{"compound": "NiAl2", "space_group": "P-3m1, #164", "method": "RPBE", "conventional cell volume (Z = 1) [Å³]": 42.55, "volume per atom [Å³]": 14.18}
{"compound": "MnGa3", "space_group": "P42/mnm, #136", "method": "r2SCAN meta-GGA", "conventional cell volume (Z = 4) [Å³]": 265.4}
{"compound": "Mo3Mn", "space_group": "Fm-3m", "method": "r2SCAN meta-GGA", "conventional cell volume [Å³]": 240.5, "number of formula units Z": 4, "volume per atom [Å³]": 15.03}
{"compound": "SiGe", "space_group": "Pmma", "method": "DFT (PBEsol)", "conventional cell volume [Å³]": 85.10, "number of atoms in the cell": 4}